{"formula": "VPdSi", "sg": "Pnma, #62", "xc": "r2SCAN", "unit-cell volume [Å³]": 170.9, "number of atoms in the cell": 12}